First-principles data

DFT-r2SCAN predicts that the (0 0 1) VMo<sub>2</sub> surface (space group C2/m, no. 12) (8.7 Å thick layer) has a surface energy of 2.96 J m⁻². DFT-r2SCAN predicts that Ga<sub>4</sub>SnO<sub>7</sub> (space group Pmn2<sub>1</sub>, no. 31) has a n(Sn 5p) per atom summed over filled states of 1.0, a Sn 5p-band center vs. VBM (occupied states) of -2.47 eV, a n(O 2p) per atom summed over filled states of 5.0 and an O 2p-band center vs. VBM (occupied states) of -3.01 eV. PET-OMat-S (machine-learned potential) gives SrZrPt2 (space group P4/mmm) an enthalpy of formation of -0.92 eV atom⁻¹. r²SCAN+U+rVV10 gives MnHCO3 (space group P21/c) an E above hull of 72 meV per atom and a density ρ of 3.16 g cm⁻³. r²SCAN+rVV10 predicts that NaYbSe<sub>2</sub> (space group P6<sub>3</sub>/mmc, no. 194) has a DOS at E<sub>F</sub> with SOC of 0.75 per eV per atom. SevenNet-l3i5 (machine-learned potential) gives NiIn<sub>2</sub> (space group Fm-3m, no. 225) (ε<sub>biax</sub> = +2% in the (001) plane, all other strains zero) a total energy per atom referenced to zero strain of 8.101 meV per atom and an average of the two in-plane principal stresses (tension taken as positive) of 3.031 GPa. r²SCAN+rVV10 gives CsRb<sub>2</sub>Cl<sub>3</sub> (space group P-3m1, no. 164) a n(Cs 5p) per atom summed over filled states of 6.0, a Cs 5p-band center vs. VBM (occupied states) of -5.84 eV, a n(Rb 4p) per atom summed over filled states of 6.0, a Rb 4p-band center vs. VBM (occupied states) of -8.15 eV, a n(Cl 3p) per atom summed over filled states of 5.8 and a Cl 3p-band center vs. VBM (occupied states) of -0.29 eV. mTASK gives CsRbCdBe<sub>2</sub>O<sub>4</sub> (space group Cm, no. 8) (remark: doubtful) a hole effective mass m<sub>h</sub>* harmonically averaged over directions of 2.846 m_0.